Q: What does r²SCAN give for Al$_3$BaPt$_2$ in C2/m, monoclinic?
A: The V/N is 21.2 Å^3/atom.